DFT results

Compound; Space group; Method; Result
Be3Al3C3N; R-3m; r2SCAN; "conventional cell volume (hexagonal axes) 552.0 Å³; number of formula units Z 6"
cubic perovskite PbTiO3; -; PBEsol; "conventional cell volume 60.30 Å³; number of formula units Z 1"
ZrGe2; Fddd; r2SCAN; "conventional cell volume 433.9 Å³; number of atoms in the cell 24; volume per atom 18.08 Å³"
LaYSe3; Pnma; r²SCAN+rVV10; "conventional cell volume (20 atoms) 524.2 Å³; volume per atom 26.21 Å³"